Computed values

A Ge-site vacancy (V_{Ge}) in Ag3Sn2Ge3P6 (space group I-43m) (in the growth that favours it most) was studied in r2SCAN with HSE06 band edges (remark: further charges may be stable), where its charge-state 0 formation energy (EF at the VB maximum) equals 1.06 eV and its charge-state -4 formation energy (EF at the VB maximum) equals 3.30 eV.

YbSn3 (space group Pm-3m) was studied in DFT (r2SCAN) (remark: metallic, and in good metals electrons carry most of the heat), where its B/G equals 2.02, its longitudinal elastic wave velocity (vl) equals 3.27 km s⁻¹, its shear wave velocity equals 1.79 km s⁻¹, its Debye velocity equals 1.99 km s⁻¹, its characteristic Debye temperature Θ equals 201 K and its minimum lattice thermal conductivity equals 0.44 W/mK.

Within r2SCAN+rVV10, GeTaSe4 (space group C2/m) is found to have a Ge 4s PDOS per atom integrated over occupied states of 1.6, a mean energy of the filled germanium 4s states measured from the Fermi level of -8.13 eV, a Ge 4p PDOS per atom integrated over occupied states of 2.1, a Ta 5d PDOS per atom integrated over occupied states of 3.6, a Se 4p PDOS per atom integrated over occupied states of 4.4 and a mean energy of the filled selenium 4p states measured from the Fermi level of -2.99 eV.

Within hybrid DFT (HSE06), orthorhombic CrI2 is found to have a calculated Eg^dir of 2.61 eV and a bandgap calculated with spin–orbit coupling (SOC) of 2.46 eV.

Within PET-MAD-S 1.6+D3(BJ) (machine-learned potential), BaLaSe2F (space group P4/nmm) (remark: without LO-TO splitting) is found to have a maximum zone-center phonon frequency (no LO-TO splitting) of 305 cm^-1.

Hf2Pt2S3Se5 (space group P3m1) (+2% uniaxial strain along [1-100], other dimensions held) was studied in rev-vdW-DF2 (remark: doubtful: the gap is so narrow that the bands may be crossed or inverted), where its calculated minimum direct band gap equals 0.845 eV.

K(100) deposited on SrSb2O6(10-12) was studied in r2SCAN+rVV10 (remark: this method failed a lab check: work of separation), where its work per unit area to separate the interface into two free surfaces equals 1.74 J/m².

Y5Sn4 (space group P63/mcm) was studied in DFT (r2SCAN), where its bandgap calculated with spin–orbit coupling (SOC) equals 0.00 eV.

Within DFT (r2SCAN), MnFe7 (space group Im-3m) is found to have a mass per unit volume of 7.64 g/cc.

Within r2SCAN+U, NiSO4 (space group Pnma) is found to have an electron DOS mass mde of 12 m₀, an effective density of states at the conduction band edge at 300 K of 1.1e+21 cm^-3, a separation between the lowest conduction band and the next one of the same spin of 0.00 eV, a mh* of 3.4 m₀, a hole density-of-states effective mass of 4.5 m₀ and an effective density of states in the valence band at 300 K of 2.4e+20 cm^-3.

In2B (space group C2) was studied in DFT (r2SCAN), where its cell volume per atom equals 20.9 Å³ per atom.

Within DFT (r2SCAN), MgPdF4 (space group Cmmm) is found to have a modulus of elasticity in shear of 32.1 GPa, an elastic modulus (E) of 87.4 GPa, a ν of 0.36, a mass per unit volume of 4.57 g/cc, a modulus of hydrostatic compression of 103 GPa and a universal anisotropy index A^U of 4.6.